Calculated properties

Crystal	Space group	Functional	Remark	Decomposition energy per O2 released [eV per molecule]
Ag2O3	Fdd2, orthorhombic	HSE06	the crystal is unstable	-1.57